Calculations on YFe4Si (Cmmm) with r²SCAN yield a ρλ figure of merit along the worst transport axis of 42.9 ×10⁻¹⁶ Ω m².